[SCAN+rVV10] tetragonal Cs2CuAgPo2 (P-4m2) (remark: doubtful: it includes the strain energy of another functional's geometry): ΔH_mix relative to CsAgPo (P4/nmm) and CsCuPo (P4/nmm) = 19.70 meV atom⁻¹